## Y2IrAl8 (space group P4/mmm)
DFT-r2SCAN results
colour CIELAB (L*): 79
colour CIELAB (a*): 1
colour CIELAB (b*): -3
colour CIELAB (C*): 3

## Ag2TaV2Se6 (space group C2/m)
DFT-r2SCAN results
energy above hull: 62 meV/atom
cohesive energy: 4.18 eV/atom
density: 6.87 g/cm³
formation energy with spin-orbit coupling: -0.705 eV/atom

## Cu4CrTe4 (space group I-42m)
DFT-r2SCAN results
states at the Fermi level per eV per atom of its element (Cu 3d): 0.20
states at the Fermi level per eV per atom of its element (Cr 3d): 0.94
states at the Fermi level per eV per atom of its element (Te 5s): 0.014
states at the Fermi level per eV per atom of its element (Te 5p): 0.45

## YScO2 (space group R-3m)
DFT-r2SCAN results
permittivity at 633 nm (ε1): -3.1
permittivity at 633 nm (ε2): 6.7

## Al2CrO5 (space group C2/c), at 600 K
r2SCAN+U results
lattice thermal conductivity: 7.3 W/(m K)
isotopically pure lattice thermal conductivity: 7.3 W/(m K)
lattice thermal conductivity in 100 nm grains: 5.8 W/(m K)
lattice thermal diffusivity: 1.8 mm²/s
isochoric heat capacity: 4.07 MJ/(m³ K)
heat capacity weighted anharmonic linewidth percent of frequency: 2.7

## CaPt4Bi12 (space group Im-3)
r2SCAN+rVV10 results
unscreened plasma energy of free electrons: 3.57 eV
lowest plasmon: 13.18 eV
plasmonic quality −ε1/ε2 at 633 nm: 0.29
sunlight absorbed by an opaque piece: 36 %
daylight through a 10 nm film: 20 %
mean interband ε2 from 800 to 2500 nm: 47

## TlAs4F13 (space group I-4)
DFT-r2SCAN results
energy above hull: 0.0 meV/atom
cohesive energy: 3.64 eV/atom
density: 4.29 g/cm³
formation energy with spin-orbit coupling: -2.238 eV/atom

## ordered Sr0.5Ca0.5GaAl (space group P-3m1)
DFT-r2SCAN results
wavelength (dip in reflectance): 490 nm
reflectance (dip in reflectance): 35 %

## Cu6Hg3As4S12 (space group R3), Er_Hg defect
r2SCAN with HSE06 band edges results
remark: further charges may be stable; 4f levels left out
transition level above valence band (+1/-1): 0.95 eV
transition level below conduction band (+1/-1): 0.30 eV

## ordered Cs0.5Rb0.5PbSb (space group P3m1)
DFT-HSE06 results
calculated band gap: 0.7 eV

## YNi3P2 (space group C2/m)
DFT-r2SCAN results
mean interband ε2 from 800 to 2500 nm: 34

## Cu2ZnGaTe4 (space group Ama2)
DFT (LDA) results
remark: doubtful: it includes the strain energy of another functional's geometry
formation energy: -0.2 eV per atom

## ordered Hg0.75Cd0.25Se (space group R3m)
PET-OMat-S (machine-learned potential) results
formation energy: -0.3 eV per atom

## Ti2AlSi3 (space group Amm2)
DFT-r2SCAN results
mean Bader charge (Ti): 1.20 e
mean Bader charge (Al): 1.20 e
mean Bader charge (Si): -1.20 e

## BaMgCrF7 (space group P2_1/c)
r2SCAN+U and HSE06 results
static dielectric constant: 8

## Sr3CoON2 (space group P4/mmm)
DFT-r2SCAN results
bulk over shear modulus: 1.71
longitudinal sound speed: 5.47 km/s
transverse sound speed: 3.14 km/s
mean sound speed: 3.49 km/s
Debye temperature: 395 K
minimum lattice thermal conductivity: 0.95 W/(m K)